{"compound": "monoclinic Zr6ScGa2N3", "space_group": "C2/m", "method": "HSE06", "lowest optical-branch frequency at the BZ center (negative for an imaginary mode) [cm⁻¹]": 35.26}
{"compound": "BClBrI", "space_group": "P21/m", "system": "at 1 GPa", "method": "HSE06+D3", "lowest optical-branch frequency at the BZ center (negative for an imaginary mode) [cm⁻¹]": 23.19}
{"compound": "tetragonal magnesium selenate (MgSeO4)", "space_group": "I-4", "method": "PBEsol", "lowest optical-branch frequency at the BZ center (negative for an imaginary mode) [cm⁻¹]": 94.30, "mean clamped-ion dielectric constant": 2.202, "mean long-wavelength refractive index": 1.484, "birefringence Δn (ne − no)": 0.006}
{"compound": "orthorhombic Mn3Mo", "space_group": "Immm", "system": "(001) biaxial strain, ε = -0.8%", "method": "PBEsol", "lowest optical-branch frequency at the BZ center (negative for an imaginary mode) [cm⁻¹]": 144.8}
{"compound": "InAl3P2Sb2", "space_group": "C2", "system": "on the lattice of InGa3P2Sb2", "method": "MACE-MPA-0 (machine-learned potential)", "lowest optical-branch frequency at the BZ center (negative for an imaginary mode) [cm⁻¹]": 73.93}
{"compound": "triclinic Mg2SiSeS3", "space_group": "P1", "method": "PBEsol", "lowest optical-branch frequency at the BZ center (negative for an imaginary mode) [cm⁻¹]": 95.24}
{"compound": "orthorhombic Rh2PtCuAl4", "space_group": "C222", "method": "PBEsol", "lowest optical-branch frequency at the BZ center (negative for an imaginary mode) [cm⁻¹]": 86.27, "electron-phonon interaction constant lambda": 0.198, "electron MFP at 300 K [nm]": 14.73}
{"compound": "tetragonal PtPdGe4", "space_group": "P4/mmm", "system": "using the PtPdSn4 cell parameters", "method": "r²SCAN", "lowest optical-branch frequency at the BZ center (negative for an imaginary mode) [cm⁻¹]": 25.73}